Calculated properties

SevenNet-l3i5 (machine-learned potential) gives CoPt2Ni (I-4m2) a Voigt–Reuss–Hill shear modulus of 74.63 GPa, an isotropic Young's modulus in the Voigt–Reuss–Hill (VRH) scheme of 202.6 GPa, a C11 of 281.5 GPa, a C12 of 219.3 GPa, a C13 of 207.2 GPa and a C33 of 297.6 GPa.
r2SCAN predicts that Sc3NiC4 (Immm) has a transparency bandwidth above the lowest plasmon energy of 0.00 eV, a hyperbolic window width ΔE of 0.23 eV, a chroma √(a*² + b*²) of 7, a CIELAB L* of 71, a CIE a* of 3 and a yellowness (b*) of 6.
r2SCAN gives Li3GaGeO5 (Pna21) a net spin moment of 0.00 Bohr magnetons per atom.
at 0 K, the Pockels tensor gives WO3 (P21/c) a maximum rij^S of 0.00 pm/V, a clamped n³r/ε in the optimal direction (ε parallel to the applied field) of 0.00 pm/V and a highest clamped EO figure of merit n³r of 0.00 pm/V.
rev-vdW-DF2 predicts that a two-dimensional structure of PbGeCTe (P3m1) (3 ML) has a cleavage energy of 0.52 J m-2.
r2SCANh gives vacancy-ordered double perovskite rubidium hexachlorotellurate a net spin moment of 0.00 Bohr magnetons per atom.
r2SCAN+rVV10 predicts that Zr2Ti3PtSb3 (P63/mcm) has a density of 8.51 g/cm^3, a formation energy with respect to competing phases of 75 meV per atom, a cohesive energy per atom of 5.30 eV per atom and a density of states at the Fermi level of 0.64 per eV per atom.
r2SCAN+rVV10 gives Be2H(NH2)Br2 (C2) an area-normalized exfoliation energy of 13.5 meV/Å².
LAK gives CuTaBr3Cl3 (R3) a computed smallest vertical gap minus band gap with the Lebeda–Aschebrock–Kümmel (LAK) functional of 0.08 eV.
PBE gives lithium hexafluorostannate (Cmce) a density of 3.07 g/cm^3, a formation energy with respect to competing phases of 23 meV per atom and a cohesive energy per atom of 4.20 eV per atom.
r2SCAN+rVV10 predicts that RaPdH2 (P4/mbm) has a density of 8.05 g/cm^3, a formation energy with respect to competing phases of 10 meV per atom, a cohesive energy per atom of 3.22 eV per atom and a density of states at the Fermi level of 0.05 per eV per atom.
HSE06 predicts that KLiTe (P4/nmm) has a computed smallest direct gap of 3.36 eV.
G0W0@r2SCAN (with r2SCAN's spin-orbit coupling added) gives Sn2IF3 (C2221) a computed Eg^dir (G0W0+SOC) of 4.22 eV and a computed direct QP gap minus fundamental QP gap (G_0W_0, SOC included) of 0.18 eV.
r2SCAN predicts that Nb2CAs MAX phase has an elastic shear modulus of 130 GPa and a Young modulus of 325 GPa.
r2SCAN predicts that Y3AlN (Pm-3m) has a net spin moment of 0.00 Bohr magnetons per atom.
r2SCAN gives Sc2UO6 (P-31m) a ΔEf of -3.56 eV per atom.
r2SCAN gives Sr2BiNiO6 (I4/m) a net spin moment of 0.00 Bohr magnetons per atom.
GFN1-xTB (tight binding) gives CuAu-ordered GaP0.5As0.5 (P-4m2) a softest optical mode frequency at q = 0 (negative if unstable) of 75.30 cm⁻¹.
r2SCAN+rVV10 gives diamminenickel(II) iodide (Imm2) a ΔEf of -0.41 eV per atom. As measured, Ni(NH3)2I2 (phase not stated) has a formation enthalpy of -350 kJ/mol (single crystal).
LDA gives L12 Pd3Sn (Pm-3m) a ΔEf of -0.54 eV per atom.
phonons alone in r2SCAN, at 300 K predicts that BaHg3 (P63/mmc) has an electron mean free path λ at 300 K (r2SCAN) of 2.6 nm.
r2SCAN gives Y4Mg2Se3S5 (R3m) a mean atomic volume of 25.9 Å³/atom.
PET-OMAD-S (machine-learned potential) predicts that rock-salt scandium mononitride has a Voigt–Reuss–Hill shear modulus of 164.0 GPa, an isotropic Young's modulus in the Voigt–Reuss–Hill (VRH) scheme of 383.8 GPa, a C11 of 408.9 GPa, a C12 of 86.37 GPa, a C44 of 165.8 GPa and a polycrystalline Poisson's ratio ν (Hill average) of 0.170.
PBEsol on HSE06 bands + SOC gives zinc-blende ZnTe (uniaxial strain ∥ [111]: +2%) an electron mobility averaged over all directions at 300 K of 1384 cm2/V·s, an electron mobility along the stress direction at 300 K of 1432 cm2/V·s, a mean electron mobility transverse to the applied stress at 300 K of 1361 cm2/V·s, a p-type carrier mobility at 300 K (orientational average) of 235.8 cm2/V·s, a μh along the stress axis at 300 K of 103.6 cm2/V·s and a 300 K mobility of holes averaged over directions perpendicular to the stress of 301.9 cm2/V·s. Measurements on ZnTe (F-43m) find a hole mobility of 0.01 m²/(V s) (300 K, p-type). Measurements on unstrained ZnTe (zincblende, F-43m) find an electron mobility of 340 cm²/(V s) (300 K, intrinsic).
r2SCAN+rVV10 gives P2O2F4 (P21/m) a crystal lattice energy of 68.0 kJ mol⁻¹ and a crystal lattice energy with the vdW correction omitted of 33.0 kJ mol⁻¹.
PET-OMAD-S (machine-learned potential) gives Co2ZrSi2 (I4/mmm) a Voigt–Reuss–Hill shear modulus of 106.7 GPa, an isotropic Young's modulus in the Voigt–Reuss–Hill (VRH) scheme of 267.8 GPa, a C11 of 292.4 GPa, a C12 of 127.1 GPa, a C13 of 119.3 GPa and a C33 of 322.6 GPa.
PBE predicts that GaCr2Se4 (Fd-3m) has a net spin moment of 0.90 Bohr magnetons per atom.
PBEsol predicts that Heusler LuPd2Pb has a C44 of 46.91 GPa, a polycrystalline Poisson's ratio ν (Hill average) of 0.389, an isotropic aggregate VP of 3.422 km/s, a polycrystalline shear wave velocity of 1.460 km/s and an elastic Debye temperature θD of 184.3 K.
r2SCAN+rVV10 gives YSn4O(PO4)3 (P63) a ΔEf of -2.27 eV per atom.
LDA gives TaVO5 (Cmcm) a density of 4.52 g/cm^3.
r2SCAN gives LiCdInO3 (C2/c) (remark: without LO-TO splitting) a highest-frequency Γ mode without LO–TO splitting of 538 cm⁻¹.
r2SCAN gives a (010) film of SrCaH4 (about 14 Å thick (on the ordered crystal's own axes), with Br for the outermost H) a computed direct band gap of 3.833 eV.